Calculated properties

## PbTaNO2 (#123)
DFT (r2SCAN) results
unit cell volume: 66.84 Å³
number of atoms in the cell: 5
volume per atom: 13.37 Å³

## PbGe(BO3)2 (#148)
DFT (r2SCAN) results
unit cell volume (hexagonal axes): 331.8 Å³
number of formula units Z: 3